Simulation summary

CrB-type HfAl | DFT (r2SCAN) | unit cell volume (8 atoms) 149.6 Å³